Simulation summary

ZnMgO2 in Pmc21 was studied in DFT-PBEsol, where its unit cell volume equals 94.84 Å³ and its number of formula units Z equals 2.
Within HSEsol, PdCs2Br2Cl3 in I4/mmm is found to have a cell volume V (Z = 4) of 1086 Å³.
Within LAK, TaRuCo2 in P4/mmm is found to have a volume of the conventional unit cell of 52.98 Å³, a number of atoms in the cell of 4 and a volume per atom of 13.24 Å³.
Within DFT-PBEsol, AgMo7 in C2/m is found to have a unit cell volume of 247.4 Å³ and a number of atoms in the cell of 16.
Mg2Cd2STe2Se in Amm2 was studied in DFT-PBEsol, where its unit cell volume equals 468.2 Å³ and its number of formula units Z equals 2.
Within WC, Ca4Sr3 in Cm is found to have a unit-cell volume of 603.3 Å³ and a number of atoms in the cell of 14.
Al3Rh2Ca in Cmcm was studied in DFT-r2SCAN, where its unit cell volume (24 atoms) equals 433.9 Å³ and its volume per atom equals 18.08 Å³.
Within DFT (LDA), WNi in P4/mmm is found to have a unit cell volume of 25.31 Å³ and a number of formula units Z of 1.
TeSbBr in P3m1 was studied in r²SCAN+D3(BJ), where its unit cell volume equals 99.52 Å³ and its number of atoms in the cell equals 3.
Within DFT-r2SCAN, Al5IrCoTa in Pmm2 is found to have a unit-cell volume (8 atoms) of 114.0 Å³.
Within r²SCAN+U, CuCoIrO6 in P-1 is found to have a cell volume (Z = 2) of 181.1 Å³.
Within r²SCAN+rVV10, C2H6Hg in P21/c is found to have a cell volume (18 atoms) of 187.1 Å³.
Within DFT-PBE, VNb2N3 in Pmn21 is found to have a volume of the unit cell of 122.7 Å³ and a number of atoms in the cell of 12.
Within r²SCAN+rVV10, GaSe in P-6m2 is found to have a unit-cell volume of 196.2 Å³ and a number of formula units Z of 4.
PdSc2Si2 in P4/mbm was studied in DFT-HSE06, where its unit cell volume (Z = 2) equals 168.4 Å³.
Ti4TaRe in P4/mmm was studied in DFT-r2SCAN, where its unit cell volume equals 100.7 Å³ and its number of formula units Z equals 1.
Within MACE-MPA-0 (machine-learned potential), Ni7Mn in P4/mmm is found to have a volume of the unit cell of 89.31 Å³ and a number of atoms in the cell of 8.
Within DFT-HSE06, CuLi2N in Pbcm is found to have a unit cell volume of 177.6 Å³ and a number of atoms in the cell of 16.
IrMn3 in I4/mmm was studied in DFT-r2SCAN, where its unit cell volume (8 atoms) equals 111.5 Å³.
InAl2YN4 in Cmmm was studied in DFT-PBE, where its unit cell volume equals 185.4 Å³, its number of formula units Z equals 2 and its volume per atom equals 11.59 Å³.
Within MACE-MPA-0 (machine-learned potential), Ba2BiSbO6 in C2/m is found to have a volume of the unit cell (Z = 2) of 326.3 Å³.
Al4Cu2Pd in I4/mmm was studied in DFT-r2SCAN, where its volume of the conventional unit cell equals 206.1 Å³ and its number of atoms in the cell equals 14.
AlZnLiTeO6 in Pna21 was studied in DFT-r2SCAN, where its unit cell volume (40 atoms) equals 406.0 Å³ and its volume per atom equals 10.15 Å³.
GeS in R3m was studied in optB86b-vdW, where its unit cell volume (hexagonal axes, Z = 3) equals 121.6 Å³.